DFT results

trigonal VInCaF6 in P312, no. 149
functional: PET-OMat-S (machine-learned potential)
conventional cell volume: 167.3 Å³
number of formula units Z: 1

monoclinic CrF4 in C2/c, no. 15
functional: r2SCAN+U+rVV10
cell volume V: 934.4 Å³
number of formula units Z: 16

rhombohedral AlGaP2 in R3m, no. 160
functional: PET-OMat-S+D3(BJ) (machine-learned potential)
unit cell volume (hexagonal axes): 242.6 Å³
number of formula units Z: 3

D022 TaNi3 in I4/mmm
functional: r²SCAN
unit cell volume: 95.84 Å³
number of atoms in the cell: 8

monoclinic Ba24Sb7HB8O24 in Cm, no. 8
functional: HSEsol
cell volume: 3048 Å³
number of formula units Z: 2

tetragonal SnZrSr2O6 in P4/mcc, no. 124
functional: rigid-ion Morse (force field)
volume of the unit cell: 275.2 Å³
number of atoms in the cell: 20

orthorhombic Cd4PdPr in Cmmm, no. 65
functional: r²SCAN
unit cell volume: 269.5 Å³
number of formula units Z: 2
volume per atom: 22.46 Å³

MgGa2SiN4 in I-42m
functional: GGA-PBEsol
unit cell volume: 175.6 Å³
number of atoms in the cell: 16

Rb2NaFeF6 in Fm-3m
functional: r2SCAN+U
cell volume: 602.0 Å³
number of formula units Z: 4
volume per atom: 15.05 Å³

Cs5BiHfO3 in Cmc21
functional: r2SCAN+rVV10
unit cell volume (40 atoms): 1497 Å³

monoclinic Zn4Ca4As3PH4 in Cm, no. 8
functional: GGA-PBEsol
conventional cell volume: 545.7 Å³
number of atoms in the cell: 32

orthorhombic Cd8S3O2SeTe2 in Pmm2, no. 25
functional: SevenNet-0 (machine-learned potential)
unit cell volume (16 atoms): 420.8 Å³
volume per atom: 26.30 Å³